Simulation summary

In3AsP2 [Cc], conduction electrons by r2SCAN+SOC => Seebeck coefficient at 600 K (doping 1e+18 per cm³) -234 μV/K, Seebeck coefficient at 600 K (doping 1e+19 per cm³) -90 μV/K
γ-cupric molybdate by r2SCAN => electron mass (at 40° from the normal to the ab plane) 2.2 m_e, electron mass (at 26° from a) 9.6 m_e
strontium hafnium oxide Sr4HfO6 [R-3c] by an optimally tuned hybrid (PBE-based, with a spin-orbit correction) => theoretical excess of the least direct gap over the band gap, by the optimally tuned hybrid 0.00 eV
glassy HfO2-Ta2O5-SiO2 (20.8 mol% SiO2 and 15.6 mol% Ta2O5, balance HfO2) by r2SCAN+rVV10 (remark: a learned potential made the glass; this method failed its lab check; its conductivities tend to be low) => Allen-Feldman thermal conductivity (100 K) 0.344 W/(m K), Allen-Feldman thermal conductivity (150 K) 0.464 W/(m K), Allen-Feldman thermal conductivity (200 K) 0.554 W/(m K), Allen-Feldman thermal conductivity (250 K) 0.622 W/(m K), Allen-Feldman thermal conductivity (400 K) 0.740 W/(m K), Allen-Feldman thermal conductivity (500 K) 0.780 W/(m K)
zirconium nickel silicide ZrNiSi [Pnma] by HSE06+SOC => undoped Seebeck coefficient (300 K) -25 μV/K, undoped Seebeck coefficient (600 K) -35 μV/K, undoped Seebeck coefficient (900 K) -40 μV/K
Ir2ZnGa2 [P4/mbm] by r2SCAN => quadrupole coupling size (Ga) 26.2 MHz, highest NQR line (Ga) 13.9 MHz
ScTiIr intermetallic [P31m], W substituting for Ti (W_Ti), 1 in 9 by HSE12s => density of states within about 0.4 eV of the Fermi level 0.721 states/eV per atom
Ti2Ga3Al intermetallic [Cmmm] by r2SCAN (remark: metallic, and in good metals electrons carry most of the heat) => bulk over shear modulus 1.50, longitudinal sound speed 6.10 km/s, transverse sound speed 3.62 km/s, mean sound speed 4.01 km/s, Debye temperature 480 K, minimum lattice thermal conductivity 1.2 W/(m K)
VNi3Al2 intermetallic [P4/mmm] by r2SCAN => field gradient Vzz (V) 0.23 ×10²¹ V/m², field gradient's asymmetry (V) 0.00, quadrupole coupling size (V) 0.288 MHz, highest NQR line (V) 0.062 MHz, field gradient Vzz (Al) -0.02 ×10²¹ V/m²
Rh4PdGa3 intermetallic [P4/mmm] by r2SCAN => colour CIELAB (L*) 79, colour CIELAB (a*) 0.00, colour CIELAB (b*) 2, colour CIELAB (C*) 2
yttrium indium uranium selenide Y3In3USe8 [R-3m] by r2SCAN+rVV10 => mean Bader charge (Y) 1.94 e, mean Bader charge (In) 0.66 e, mean Bader charge (U) 1.96 e, mean Bader charge (Se) -1.22 e
Mg4HgS2Se3 [R3m] by PET-OMAD-S (machine-learned potential) => lowest optical phonon at the zone centre (negative if imaginary) 21.45 cm⁻¹
zirconium niobium ruthenium silicide Zr2NbRu5Si2 [P4/mbm] by r2SCAN => interband ε2 (0.5 eV) 23, interband ε2 (0.75 eV) 14, interband ε2 (1 eV) 15, interband ε2 (1.25 eV) 16, interband ε2 (1.5 eV) 19, interband ε2 (2 eV) 28
GdPdSbO6 [P312] by HSE06 => theoretical band gap 3.5 eV
1L TiS3/TiN (110) interface by r2SCAN+rVV10 (remark: the sheet didn't stay whole) => unrelaxed work of separation 2.83 J/m², spacing 2.38 Å, work function of the contact 3.07 eV, change of vacuum level on adding the sheet 1.94 eV
Ca3Y2Sb3O14 [C2/m] by r2SCAN => states at the Fermi level per eV per atom of its element (Ca 3d) 0.020, states at the Fermi level per eV per atom of its element (Y 4d) 0.023, states at the Fermi level per eV per atom of its element (Sb 5s) 0.001, states at the Fermi level per eV per atom of its element (Sb 5p) 0.003, states at the Fermi level per eV per atom of its element (O 2p) 0.33
Na2Sb4O7 [C2/c], F on O's site, site 8f at 0.14 0.14 0.49 by HSE06 => transition level above valence band (+1/-1) 2.97 eV, transition level below conduction band (+1/-1) 1.07 eV
hafnium zirconate [Pc], Si substituting for Hf complexed with Si substituting for Hf (Si_Hf–Si_Hf), an ordered alloy by HSE06 (remark: the host may rearrange around Si_Hf–Si_Hf(+2); shallow levels aren't counted) => highest stable charge 2 e
InP4N7 [Pmn21] by r2SCAN => electrons per atom (filled shells, N 2p) 4.1, band centre from the valence band top (filled shells, N 2p) -4.88 eV
francium radium chromium fluoride FrRa2Cr2F11 [I4/mmm] by r2SCAN+U => nearest neighbours (Cr–F) 1.91 Å, nearest neighbours (Ra–F) 2.84 Å, nearest neighbours (Fr–F) 3.19 Å
Sr8SbAs3 [Amm2] by r2SCAN => density 4.243 g/cm³, mean distance to the nearest neighbour 3.217 Å, lattice constant a 6.925 Å, lattice constant b 6.923 Å, lattice constant c 17.10 Å, mean distance from Sb to its 9 nearest neighbours 3.461 Å
o-silicon monophosphide, at 600 K by r2SCAN+rVV10 => frequency below which heat is carried (50%) 70 cm-1, frequency below which heat is carried (90%) 185 cm-1
molybdenum nitride Mo5N6 [P63/mcm] by r2SCAN => volume 10 Å³ per atom
TiVO4 [I41md] by r2SCAN+U => shear modulus 118 GPa, Young's modulus 307 GPa